{"formula": "monoclinic yttrium cobalt silicide YCoSi2", "sg": "#11", "xc": "DFT-r2SCAN", "on-site magnetic moment m_Co [μ_B]": 0.60}
{"formula": "Fe6Ni5Cu", "sg": "Cmmm", "xc": "DFT-r2SCAN", "on-site magnetic moment m_Cu [μ_B]": 0.13}
{"formula": "triclinic potassium lithium titanium chloride KLi2TiCl6", "sg": "#2", "xc": "r2SCAN+U+rVV10", "on-site magnetic moment m_Ti [μ_B]": 0.84}
{"formula": "triclinic MnAm(SeO3)2Cl", "sg": "#2", "xc": "r2SCAN+U", "on-site magnetic moment m_Mn [μ_B]": 4.24, "on-site magnetic moment m_Am [μ_B]": 5.49, "on-site magnetic moment m_Cl [μ_B]": 0.03}
{"formula": "YSc4Hf", "sg": "Amm2", "xc": "DFT-r2SCAN", "on-site magnetic moment m_Y [μ_B]": 0.26, "on-site magnetic moment m_Hf [μ_B]": 0.06}
{"formula": "ScZr2Cu", "sg": "P4mm", "xc": "DFT-r2SCAN", "on-site magnetic moment m_Sc [μ_B]": 0.18}
{"formula": "triclinic cesium strontium titanium bromide CsSrTiBr6", "sg": "#1", "xc": "r2SCAN+U+rVV10", "on-site magnetic moment m_Ti [μ_B]": 0.88}
{"formula": "Sr3IrAg", "sg": "C2/m", "xc": "DFT-r2SCAN", "on-site magnetic moment m_Ir [μ_B]": 0.26}
{"formula": "rhombohedral rubidium barium zinc fluoride Rb2BaZn3F12", "sg": "#166", "xc": "DFT-r2SCAN", "on-site magnetic moment m_Zn [μ_B]": 0.22}
{"formula": "ZrVO4", "sg": "I41md", "xc": "r2SCAN+U", "on-site magnetic moment m_V [μ_B]": 0.83}
{"formula": "orthorhombic VOF", "sg": "#62", "xc": "r2SCAN+U", "on-site magnetic moment m_V [μ_B]": 1.59}
{"formula": "cubic FeRuIrAl intermetallic", "sg": "#216", "xc": "DFT-r2SCAN", "on-site magnetic moment m_Fe [μ_B]": 3.32, "on-site magnetic moment m_Ru [μ_B]": 0.53, "on-site magnetic moment m_Ir [μ_B]": 0.38}